Simulation summary

Formula & Space group & System & Method & Volume [Å³ per atom] \\
\hline
Zn$_{4}$InGaO$_{7}$ & P6$_{3}$/mmc & -1.2% biaxial strain parallel to (0001) & DFT-r2SCAN & 11.6 \\